Computed values

TASK predicts that SbIn₃S₆ [P2₁/m] has a theoretical energy gap of 2.44 eV.
DFT-HSE06 predicts that hexagonal WC [P-6m2] (-3% biaxial strain in the (11-20) plane) has a theoretical energy gap of 0.00 eV. In experiments on unstrained WC (P-6m2), the band gap is 0 eV (a metal, no gap).